When InRbTe2 (space group C2/c, No. 15) is calculated with r²SCAN+rVV10, the volume of the unit cell (Z = 16) is 2601 Å³.